La3Rh4Ge4 in Immm, orthorhombic, (001) biaxial strain, ε = -1.5% | r2SCAN meta-GGA | maximum first-shell Ge–neighbour separation r_max: 2.513 Å | out-of-plane strain normal to (001): 1.512 %